Calculated properties

We ran r2SCAN with HSE06 band edges on C_O in alpha-bismuth trioxide (Wyckoff 4e, x = 0.28, y = 0.2, z = 0.21) (remark: further charges may be stable) and found that its (3+/4+) transition level above the valence band is 1.16 eV, its (3+/4+) transition level below the conduction band is 2.21 eV, its (2+/3+) triple donor level above the valence band is 1.50 eV, its (2+/3+) triple donor level below the conduction band is 1.87 eV, its (2-/2+) transition level above the valence band is 1.83 eV and its (2-/2+) transition level below the conduction band is 1.54 eV.